Calculations on WPbS₂Se₂ (space group #164) with r²SCAN+rVV10 yield a volume of the conventional unit cell (Z = 1) of 135.1 Å³.

With PBEsol, we obtain for Co₇Nb₆ μ phase a volume of the unit cell (hexagonal axes, 39 atoms) of 514.1 Å³ and a volume per atom of 13.18 Å³.

With HSE06, we obtain for Al₂Ga₂InP₅ (space group #44) a unit cell volume of 430.0 Å³ and a number of formula units Z of 2.

With BEEF-vdW, we obtain for AsSeI (space group P21/c) (remark: it relaxed far from the starting structure) a conventional cell volume of 441.7 Å³, a number of formula units Z of 4 and a volume per atom of 36.81 Å³.

Calculations on NiTaSi (space group #189) with r²SCAN yield a unit cell volume of 120.0 Å³, a number of atoms in the cell of 9 and a volume per atom of 13.33 Å³.

Calculations on MnHg₅Se₂Te₄ (space group #156) with r²SCAN (remark: not the ground state) yield a unit cell volume of 394.6 Å³, a number of atoms in the cell of 12 and a volume per atom of 32.88 Å³.

With r²SCAN, we obtain for Cu₂SiTe₂Se (space group #36) a unit cell volume of 579.6 Å³ and a number of formula units Z of 4.

Calculations on Ga₂GeO₅ (space group #63) with r²SCAN yield a unit cell volume (32 atoms) of 344.4 Å³.

With r²SCAN+rVV10, we obtain for NbReO6 (space group P-1) a unit cell volume (16 atoms) of 214.9 Å³ and a volume per atom of 13.43 Å³.

With LDA, we obtain for Pd2GeSi (space group Fm-3m) a unit cell volume of 227.4 Å³ and a number of formula units Z of 4.

Calculations on PtNiSi2 (space group Pmc21) with PET-OMAD-S (machine-learned potential) yield a unit cell volume (8 atoms) of 106.6 Å³.

Calculations on SnPdMg₄ (space group #15) with r²SCAN yield a cell volume of 522.5 Å³ and a number of formula units Z of 4.

Calculations on CaSrCl₄ (space group #123) with PBEsol yield a conventional cell volume of 155.5 Å³ and a number of formula units Z of 1.

Calculations on La₂NClI₂ (space group #115) with SevenNet-l3i5 (machine-learned potential) yield a unit cell volume of 175.0 Å³, a number of formula units Z of 1 and a volume per atom of 29.17 Å³.

With PET-MAD-S 1.6 (machine-learned potential), we obtain for In₄ZnCdO₈ (space group #160) a unit cell volume (hexagonal axes) of 555.7 Å³, a number of formula units Z of 3 and a volume per atom of 13.23 Å³.

Calculations on InGa4As5 (space group I-4) with PBEsol yield a unit cell volume of 474.1 Å³ and a number of formula units Z of 2.

With PET-OMAD-S (machine-learned potential), we obtain for Ga₄PN₂Sb (space group #160) a cell volume (hexagonal axes, Z = 3) of 403.7 Å³.

Calculations on ordered GaSe₀.₇₅S₀.₂₅ (space group #8) with PET-OMAD-S+D3(BJ) (machine-learned potential) yield a unit-cell volume of 354.8 Å³, a number of atoms in the cell of 16 and a volume per atom of 22.18 Å³.

Calculations on epsilon-tantalum mononitride (space group #189) with PET-OMAD-S (machine-learned potential) yield a unit cell volume of 67.48 Å³ and a number of formula units Z of 3.

Calculations on NiAs-type MgS (space group P63/mmc) with HSE06 yield a cell volume (4 atoms) of 70.44 Å³ and a volume per atom of 17.61 Å³.

Calculations on CsGeClI2 (space group Pmmm) with revTPSS yield a unit cell volume of 190.4 Å³ and a number of formula units Z of 1.

Calculations on Ba3GaS4Cl (space group Pnma) with r²SCAN+rVV10 yield a unit cell volume (36 atoms) of 987.1 Å³.

Calculations on CoWP2 (space group P63/mmc) with SOGGA11 yield a volume of the conventional unit cell of 108.7 Å³ and a number of formula units Z of 2.

Calculations on GaAlPt₂Rh (space group #65) with r²SCAN yield a cell volume V of 292.2 Å³ and a number of atoms in the cell of 20.